DFT results

r2SCAN+rVV10 predicts that a RbI(100)/NaCl(100) junction has an interface separation energy of 0.174 J m-2, a shortest nearest-neighbor distance across the interface of 3.39 angstrom and an interfacial dipole energy of -0.252 eV.
DFT (r2SCAN) gives the (110) surface of MoRh3Zn2 (P4/mmm) (8.0 Å film) a work function of 4.76 eV.
DFT (r2SCAN) predicts that ScIr3B (Pm-3m) has a ⟨v_F²⟩^(1/2) of 0.46 ×10⁶ m/s, a ħω_ln of 13 meV, an Allen–Dynes root-mean-square phonon frequency ω2 of 19 meV, a product λ⟨ω²⟩ of electron-phonon coupling strength and mean-square phonon energy of 140 meV², an energy below which phonons contribute 50% of the EPC constant λ of 12 meV and a maximum phonon energy of 96 meV.
DFT (r2SCAN) gives Ta15W (Pm-3m) a ratio of absorption cross-section to particle volume for a small sphere suspended in water at wavelengths of 400 to 700 nm of 18 μm²/μm³ and a ratio of absorption cross-section to particle volume for a small sphere suspended in water at wavelengths of 700 to 1350 nm of 4.3 μm²/μm³.
DFT (r2SCAN) predicts that BaSiO3 (R-3m) has a shear modulus μ of 95.4 GPa, a Young's modulus E of 236 GPa, a Poisson's coefficient ν of 0.24, a density ρ of 5.98 g/cm³, an inverse volume compressibility of 148 GPa and a universal anisotropy index (5G_V/GR + KV/KR − 6) of 0.60. When BaSiO3 (orthorhombic, P212121) is measured, the density is 4.399 g/cm³ (298 K).
DFT (r2SCAN) gives Zn3NF3 (Pm-3m) an average Bader volume of Zn of 8.9 Å^3, an average Bader volume of N of 12.7 Å^3 and an average Bader volume of F of 12.3 Å^3.
DFT (r2SCAN) gives TaMnIrPt (Pmmm) an ε2 at 0.5 eV excluding the intraband (Drude) term of 32, an ε2 at 0.75 eV excluding the intraband (Drude) term of 23, an ε2 at 1 eV excluding the intraband (Drude) term of 20, an ε2 at 1.25 eV excluding the intraband (Drude) term of 21, an ε2 at 1.5 eV excluding the intraband (Drude) term of 23 and an ε2 at 2 eV excluding the intraband (Drude) term of 25.
DFT (r2SCAN) predicts that Sr2HfSnO6 (Fm-3m) has a B/G of 1.68, a longitudinal wave speed cL of 6.67 km s⁻¹, a S-wave velocity VS of 3.84 km s⁻¹, a mean acoustic wave velocity of 4.27 km s⁻¹, a ΘD of 531 K and a minimum lattice thermal conductivity of 1.4 W m⁻¹ K⁻¹.
r2SCAN+rVV10 gives La2Cu2In (P4/mbm) a density ρ of 7.24 g/cm³, a signed distance to the hull of all other phases (positive above) of 6 meV/atom, a cohesion energy of 4.24 eV per atom and a total density of states (TDOS) at EF of 0.69 per eV per atom.
DFT (r2SCAN) predicts that ordered SrGa1.5Al0.5 (P-6m2) has a ratio of absorption cross-section to particle volume for a small sphere suspended in water at wavelengths of 400 to 700 nm of 16 μm²/μm³ and a ratio of absorption cross-section to particle volume for a small sphere suspended in water at wavelengths of 700 to 1350 nm of 5.2 μm²/μm³.
DFT (r2SCAN) gives Mg5Bi (Cmmm) a ratio of absorption cross-section to particle volume for a small sphere suspended in water at wavelengths of 400 to 700 nm of 11 μm²/μm³ and a ratio of absorption cross-section to particle volume for a small sphere suspended in water at wavelengths of 700 to 1350 nm of 2.7 μm²/μm³.
DFT (r2SCAN) gives Co4NiAl3 (P4mm) a theoretical energy gap of 0.00 eV.